| Compound | Space group | Method | Fermi-level DOS projected onto Th 6d orbitals (per eV per Th atom) | Fermi-level DOS projected onto Th 5f orbitals (per eV per Th atom) | Fermi-level DOS projected onto Zn 3d orbitals (per eV per Zn atom) | Fermi-level DOS projected onto Ga 4s orbitals (per eV per Ga atom) | Fermi-level DOS projected onto Ga 4p orbitals (per eV per Ga atom) |
|---|---|---|---|---|---|---|---|
| ThZn3Ga | I4mm | DFT-r2SCAN | 0.73 | 0.21 | 0.009 | 0.021 | 0.16 |